MgAu2In [Pm]
functional: r2SCAN meta-GGA
Fermi-level density of states g(EF) in the presence of SOC: 0.32 per eV per atom

NiSnP [P21/c]
functional: r2SCAN meta-GGA
orbital-resolved DOS at EF for Ni 3d (eV⁻¹ per Ni atom): 0.15
orbital-resolved DOS at EF for Sn 5s (eV⁻¹ per Sn atom): 0.018
orbital-resolved DOS at EF for Sn 5p (eV⁻¹ per Sn atom): 0.084
orbital-resolved DOS at EF for P 3p (eV⁻¹ per P atom): 0.16

PrHoS3 [Cmcm]
functional: r2SCAN meta-GGA
remark: 4f levels left out
formation energy relative to the convex hull: 0.0 meV per atom
mass density: 5.58 g cm⁻³

In2CrZr2Se6 [C2/m]
functional: r2SCAN+rVV10 shifted to the HSE06 gap
principal refractive index at 589 nm (axis inclined 39° to c): 3.70
refractive index at 589 nm for light polarized at 22° to a: 3.78
nb(589 nm): 3.93

ZrMn2O6 [P-31m], pressure: 2.5 GPa
functional: MACE-MPA-0 (machine-learned potential)
remark: not the ground state
V/N: 11 A^3/atom

CaAs2O6 [P-31m]
functional: r2SCAN+rVV10
phononic thermal conductivity κph parallel to the crystallographic a axis at 300 K from the BTE at the r2SCAN level: 23.15 W m⁻¹ K⁻¹
lattice thermal conductivity along the b axis at 300 K (BTE, r2SCAN): 23.15 W m⁻¹ K⁻¹
lattice contribution to the c-axis thermal conductivity at 300 K from Boltzmann transport theory at the r2SCAN level: 8.82 W m⁻¹ K⁻¹
phonon mean free path at 50% cumulative lattice thermal conductivity at 300 K (BTE, r2SCAN): 38.1 nm
r2SCAN-BTE orientationally averaged lattice thermal conductivity at 300 K in the isotopically pure limit: 18.53 W m⁻¹ K⁻¹
proportion of heat-carrying phonon scattering due to four-phonon interactions in an r2SCAN BTE calculation at 300 K: 3.0 %

CdPbGeO4 [Pmc21], using the CdSnGeO4 cell parameters
functional: DFT (PBEsol)
lowest Γ-point phonon frequency excluding acoustic modes (imaginary reported as negative): 59.33 cm⁻¹

Sc3VO6 [R-3]
functional: r2SCAN+U
average self-force constant of Sc: 254 N/m
average self-force constant of V: 327 N/m
average self-force constant of O: 192 N/m

In3Al3Sb5As [P3m1]
functional: PET-OMAD-S (machine-learned potential)
bulk modulus B0: 47 GPa

PdPtAg2 [P63/mmc]
functional: r2SCAN meta-GGA
unscreened Drude plasma frequency ħω_p: 6.57 eV
minimum Drude plasma frequency over polarization directions: 5.32 eV
−ε′/ε″ (633 nm): 0.53
αs (opaque sample): 33 %
T_lum (film thickness 10 nm): 30 %
width of the hyperbolic region: 0.00 eV

Ga2SbP [I-42d], Sb-on-P antisite (SbP), in the growth limit that most favours this defect
functional: r2SCAN with HSE06 band edges
E_form at the VBM (q = 0): 0.21 eV

ScWMn4 [F-43m]
functional: r2SCAN meta-GGA
electric field gradient Vzz at Mn: 1.62 ×10²¹ V/m²
EFG asymmetry parameter η at the Mn site: 0.79
abs(CQ) for Mn: 13.0 MHz
maximum manganese nuclear quadrupole resonance (NQR) frequency: 3.55 MHz